First-principles data

Q: What does DFT (r2SCAN) give for CoZr5 (#63) (without spin polarization)?
A: The shear modulus is 40.7 GPa and the Young's modulus E is 109 GPa.